Simulation summary

Task: estimate the rev-vdW-DF2 result for indium gallium telluride (InGa5Te6) (space group Cm, monoclinic).
Answer: unit cell volume (Z = 2) 751.0 Å³

Q: What does r2SCAN+U give for MnFeF6 (space group C2/c)?
A: The unit cell volume (Z = 8) is 809.0 Å³.